Simulation summary

HfZr2N3 (P-3m1) | r2SCAN | cell volume (12 atoms) 142.6 Å³
ZnCdSe2 (Pmc21, no. 26) | PBEsol | cell volume 200.8 Å³ | number of atoms in the cell 8
Fe2PtCu (P4/mmm) | r2SCAN | cell volume 51.84 Å³ | number of atoms in the cell 4
GaSn2O3(BO3) (P-1, no. 2) | r2SCAN+rVV10 | cell volume 926.4 Å³ | number of formula units Z 8 | volume per atom 11.58 Å³
Hf2ZrGeO8 (Pmm2, no. 25) | PBE | cell volume (12 atoms) 134.0 Å³
BaSr2IrO5 (Immm, no. 71) | r2SCAN | cell volume (18 atoms) 273.6 Å³ | volume per atom 15.20 Å³
CaAg3O4 (Pm-3n, no. 223) | r2SCAN | cell volume 213.9 Å³ | number of formula units Z 2
Li2CdI4 (I-42m) | LDA+SOC | cell volume 462.3 Å³ | number of atoms in the cell 14
Te17Se12 (P1) | r2SCAN+rVV10 | cell volume (Z = 1) 1006 Å³ | volume per atom 34.69 Å³
InGaPAs (R3m, no. 160) | PW91 | cell volume (hexagonal axes) 306.8 Å³ | number of formula units Z 3 | volume per atom 25.57 Å³
TiHfV2N4 (P3m1, no. 156) | HSE06 | cell volume (8 atoms) 90.08 Å³
SbS (C2/m, no. 12) | rVV10 | cell volume 220.8 Å³ | number of formula units Z 4
WZnAl2 (I-4m2) | optB86b-vdW | cell volume (8 atoms) 117.2 Å³ | volume per atom 14.65 Å³
TiTaAl (P63/mmc, no. 194) | r2SCAN | cell volume 99.30 Å³ | number of atoms in the cell 6 | volume per atom 16.55 Å³
B1 strontium monosulfide | PET-OMAD-S (machine-learned potential) | cell volume (Z = 4) 212.8 Å³ | volume per atom 26.59 Å³
CaPdNiP2 (I-4m2, no. 119) | PET-OMat-S (machine-learned potential) | cell volume (Z = 2) 157.3 Å³ | volume per atom 15.73 Å³
SrInGaSnO6 (R3, no. 146) | r2SCAN | cell volume (hexagonal axes, Z = 3) 377.8 Å³
Ge3Si (C2/m, no. 12) | PBE | cell volume 368.9 Å³ | number of atoms in the cell 16 | volume per atom 23.05 Å³
Pb3ZrTi2O9 (Pmm2) | PBE | cell volume (Z = 1) 215.4 Å³
Hg3AsS4Cl (P63mc, no. 186) | r2SCAN+rVV10 | cell volume 433.8 Å³ | number of atoms in the cell 18
Sb3S2 (R-3m, no. 166) | PBEsol | cell volume (hexagonal axes, Z = 3) 373.5 Å³
wurtzite SiGe (P63mc, no. 186) | LDA | cell volume 82.27 Å³ | number of atoms in the cell 4 | volume per atom 20.57 Å³
MgCuAl2 (Cmcm, no. 63) | MACE-MPA-0 (machine-learned potential) | cell volume 264.0 Å³ | number of atoms in the cell 16 | volume per atom 16.50 Å³
Ba3CaY3Te8 (R-3m) | r2SCAN+rVV10 | cell volume (hexagonal axes, Z = 3) 1658 Å³